First-principles data

Within r²SCAN+rVV10, PbTe (space group P63/mmc) is found to have an elastic modulus c11 of 58.3 GPa, an elastic modulus c12 of 30.2 GPa, an elastic modulus c13 of 35.6 GPa, an elastic modulus c33 of 79.2 GPa and an elastic modulus c44 of 38.7 GPa.
Within DFT (r2SCAN), Fe3PdP8 (space group P2/m) is found to have an elastic modulus c11 of 382 GPa, an elastic modulus c12 of 138 GPa, an elastic modulus c13 of 78.4 GPa, an elastic modulus c22 of 222 GPa, an elastic modulus c23 of 52.1 GPa and an elastic modulus c33 of 441 GPa.
Within DFT (r2SCAN), YZn₆Ga₂ (space group P4/mmm) is found to have an elastic modulus c11 of 164 GPa, an elastic modulus c12 of 32.8 GPa, an elastic modulus c13 of 63.8 GPa, an elastic modulus c33 of 134 GPa, an elastic modulus c44 of 43.1 GPa and an elastic modulus c66 of 40.9 GPa.
Sc3InP (space group Pm-3m) was studied in DFT (r2SCAN), where its elastic modulus c11 equals 202 GPa, its elastic modulus c12 equals 13.2 GPa and its elastic modulus c44 equals 35.4 GPa.
Within r²SCAN+rVV10, (O2)PdF5 (space group P1) is found to have an elastic modulus c44 of 15.1 GPa, an elastic modulus c55 of 5.8 GPa, an elastic modulus c66 of 11.8 GPa, an elastic modulus c14 of 0.5 GPa, an elastic modulus c15 of -0.5 GPa and an elastic modulus c16 of 0.1 GPa.
Within DFT (r2SCAN), AgO (space group P21/c) is found to have an elastic modulus c44 of 18.8 GPa, an elastic modulus c55 of 25.2 GPa, an elastic modulus c66 of 36.0 GPa, an elastic modulus c15 of 12.9 GPa, an elastic modulus c25 of 2.7 GPa and an elastic modulus c35 of -18.7 GPa.
Within DFT (r2SCAN), MnSc2Se4 (space group C2/m) is found to have an elastic modulus c44 of 38.3 GPa, an elastic modulus c55 of 37.3 GPa, an elastic modulus c66 of 21.5 GPa, an elastic modulus c15 of -1.0 GPa, an elastic modulus c25 of 1.1 GPa and an elastic modulus c35 of -0.4 GPa.
Within DFT (r2SCAN), Nb₃Si₂ (space group P4/mbm) is found to have an elastic modulus c11 of 365 GPa, an elastic modulus c12 of 142 GPa, an elastic modulus c13 of 127 GPa, an elastic modulus c33 of 316 GPa, an elastic modulus c44 of 138 GPa and an elastic modulus c66 of 122 GPa.